{"formula": "Cr2TcO6", "sg": "P-31m", "xc": "r²SCANh", "calculated energy band gap [eV]": 0.0}